Calculated properties

tetragonal ZrZnGa₂ (space group P4/mmm) / r2SCAN / lowest optical phonon at the zone centre (negative if imaginary) 119.3 cm⁻¹